r²SCAN run on RbRaAs (space group F-43m, No. 216) finished: density = 4.84 g/cm³, energy above competing phases = 39 meV/atom, cohesive energy = 2.53 eV/atom
PET-OMat-S (machine-learned potential) run on W3Al (space group P4/mmm, No. 123) finished: formation energy = 0.11 eV/atom
HSE run on glassy silicon aluminum titanium oxide (Si0.66Al0.27Ti0.07O1.865) (remark: a learned potential made the glass) finished: theoretical gap with tail states = 5.083 eV
HSE run on C10H20O7 (space group P-1) finished: theoretical band gap = 6.83 eV
r²SCAN run on La2NiPt3Zn4 (space group P-4m2, No. 115) finished: electrons per atom (filled shells, La 5d) = 2.3, band centre from the Fermi level (filled shells, La 5d) = -2.88 eV, electrons per atom (filled shells, La 4f) = 0.2, band centre from the Fermi level (filled shells, La 4f) = -2.20 eV, electrons per atom (filled shells, Ni 3d) = 9.0, band centre from the Fermi level (filled shells, Ni 3d) = -1.56 eV
WC run on HfTaAl2 (space group Cmmm), on the lattice of TiTaAl2 finished: density of states within about 0.2 eV of the Fermi level = 0.536 states/eV per atom, mean Fermi velocity = 5.181 10⁵ m/s
r2SCAN shifted to the HSE06 gap run on RbKZnPb (space group Amm2, No. 38) finished: refractive index at 589 nm (along a) = 4.59, refractive index at 589 nm (along b) = 2.30, refractive index at 589 nm (along c) = 4.77
GGA-PBEsol run on PuIn (space group P4/mmm, No. 123) finished: density of states within about 0.4 eV of the Fermi level = 2.348 states/eV per atom, spin polarisation near the Fermi level = 78.19 %, largest spin moment on one atom = 5.183 μB
r2SCAN + SOC run on CaMg3O4 (space group Pmmm, No. 47), conduction electrons finished: Seebeck coefficient at 600 K (doping 1e+18 per cm³) = -453 μV/K, Seebeck coefficient at 600 K (doping 1e+19 per cm³) = -260 μV/K, Seebeck coefficient at 600 K (doping 1e+20 per cm³) = -97 μV/K
r²SCAN run on LaYPd2Ga2 (space group P-3m1, No. 164) finished: electrons per atom (filled shells, Pd 4d) = 9.2, band centre from the Fermi level (filled shells, Pd 4d) = -3.32 eV, electrons per atom (filled shells, Ga 4s) = 1.2, band centre from the Fermi level (filled shells, Ga 4s) = -6.38 eV, electrons per atom (filled shells, Ga 4p) = 2.2, band centre from the Fermi level (filled shells, Ga 4p) = -2.12 eV
HSE run on barium tetraborate (BaB4O7) (space group R32, No. 155) finished: theoretical band gap = 6.17 eV
r²SCAN run on BaCdAsF (space group P4/nmm), at 300 K finished: cubic forces at classical thermal displacements percent of harmonic = 23, four phonon percent of heat carrying phonons scattering = 7, tunnelling percent of conductivity = 3
r²SCAN run on ScGa (space group Cmcm) (remark: the magnetic order is undecided) finished: largest atomic moment = 0.10 μB, magnetisation = 0.06 T, size of the spin polarisation at Fermi level = 24 %, lead of parallel spins over the best other order = 2 meV per magnetic atom
r²SCAN run on Sc2GeO5 (space group C2/c, No. 15), (001) facet, a half-occupied layer of O termination above GeO, Sc, a half-occupied layer of O and O finished: filled surface states above valence top = 0.46 eV, empty surface states below conduction bottom = 0.12 eV, tensile surface stress averaged over directions = 0.4 N/m
r²SCAN run on Ba2RhPtGa6 (space group R-3m, No. 166) finished: mean Bader basin volume (Ba) = 27.6 Å³, mean Bader basin volume (Rh) = 22.0 Å³, mean Bader basin volume (Pt) = 27.9 Å³, mean Bader basin volume (Ga) = 19.4 Å³
r2SCAN+rVV10 run on SnS2 monolayer supported on TiN(100) finished: unrelaxed work of separation = 1.125 J/m², spacing = 2.698 Å, work function of the contact = 2.904 eV, change of vacuum level on adding the sheet = 2.157 eV